S₂Se₃Sn₃Te [#8], sheet, number of layers: 2
functional: optB88-vdW
cleavage energy: 0.34 J/m²

MoReS4 [Pmma], sheet, 1 layer
functional: vdW-DF2
cleavage energy: 0.37 J/m²

4H-I₂Pb, sheet, number of layers: 2
functional: PBE+D3(BJ)
cleavage energy: 0.20 J/m²

BiSb₃Se₂Te₄ [#6], sheet, number of layers: 2
functional: PBE+D3(BJ)
cleavage energy: 0.49 J/m²

S₂W [#194], sheet, number of layers: 3
functional: SevenNet-l3i5+D3(BJ) (machine-learned potential)
cleavage energy: 0.56 J/m²

CdCl2 [R-3m], sheet, 2 layers
functional: PET-OMAD-S+D3(BJ) (machine-learned potential)
cleavage energy: 0.29 J/m²

Cu2WS2Se2 [Fmm2], sheet, 1 layer
functional: MACE-MPA-0+D3(BJ) (machine-learned potential)
cleavage energy: 0.49 J/m²

Cl₆RhTi [#5], sheet, 1 monolayer
functional: PBE+D3(BJ)
remark: doubtful: the cell's symmetry or starting geometry may have kept it from a lower structure
cleavage energy: 0.23 J/m²

NbSSe [#160], sheet, number of layers: 4
functional: PBE+D3(BJ)
cleavage energy: 0.61 J/m²

rhombohedral GeSe, sheet, number of layers: 3
functional: rev-vdW-DF2
cleavage energy: 0.89 J/m²

NbSnS4 [P2/m], sheet, 1 layer
functional: rev-vdW-DF2
cleavage energy: 0.40 J/m²

CrSiTe₃ [#148], sheet, number of layers: 2
functional: PET-OMat-S+D3(BJ) (machine-learned potential)
cleavage energy: 0.45 J/m²

BiGeSbSe₄ [#160], sheet, number of layers: 2
functional: LDA
cleavage energy: 0.42 J/m²

HfS₆TaZr [#8], sheet, number of layers: 2
functional: PBE+D3(BJ)
cleavage energy: 0.48 J/m²

CuSnO2 [P4mm], sheet, 2 layers
functional: LDA
remark: doubtful
cleavage energy: 0.49 J/m²

O₂PbSn [#11], sheet, number of layers: 2
functional: rev-vdW-DF2
cleavage energy: 0.35 J/m²

rhombohedral Sb₂Se₃, sheet, 1 monolayer
functional: SevenNet-0+D3(BJ) (machine-learned potential)
cleavage energy: 0.42 J/m²

Bi₂SeTe₂ [#166], sheet, number of layers: 3
functional: PBE+D3(BJ)
cleavage energy: 0.44 J/m²

alpha-GaGeTe, sheet, 1 monolayer
functional: LDA
cleavage energy: 0.21 J/m²

ordered W₀.₅Mo₀.₅S₁.₅Se₀.₅ [#8], sheet, number of layers: 3
functional: PBE+D3(BJ)
cleavage energy: 0.59 J/m²

1T-HfSe₂ [#164], sheet, number of layers: 4
functional: MACE-MPA-0+D3(BJ) (machine-learned potential)
cleavage energy: 0.49 J/m²

ordered In₀.₅Ga₀.₅S₀.₅Se₀.₅ [#160], sheet, 1 monolayer
functional: PET-OMat-S+D3(BJ) (machine-learned potential)
cleavage energy: 0.29 J/m²

HfSSe [#11], sheet, number of layers: 2
functional: PBE+D3(BJ)
cleavage energy: 0.41 J/m²

TaWS2Te2 [Cm], sheet, 2 layers
functional: rev-vdW-DF2
cleavage energy: 0.46 J/m²